Simulation summary

BaTiN2 in P4/nmm / the RPA on formation and cohesion (on r2SCAN's orbitals) (remark: from hcp Ti) / E_f (RPA): -1.38 eV per atom
LaPd5 in No. 191 / the RPA on formation and cohesion (on r2SCAN's orbitals) / E_f (RPA): -0.558 eV per atom
C14 ScFe2 / the RPA on formation and cohesion (on r2SCAN's orbitals) / E_f (RPA): -0.19 eV per atom / atomisation energy per atom within the random phase approximation (RPA): 4.32 eV per atom
Ti2NiB3 in No. 63 / the RPA on formation and cohesion (on r2SCAN's orbitals) (remark: from hcp Ti) / E_f (RPA): -0.86 eV per atom